## AuLiGe in P63/mmc, #194
DFT-PBEsol results
logarithmic mean energy of the phonons that couple: 7.1 meV
London penetration depth without defects: 40 nm
coherence length without defects: 302 nm
spread of the superconducting gap over the Fermi surface: 82 %
product of λ and the phonons' mean square energy: 113 meV²

## InNi2Sc4Si4 in C2/m, #12
DFT-PBEsol results
logarithmic mean energy of the phonons that couple: 22.1 meV
product of λ and the phonons' mean square energy: 147 meV²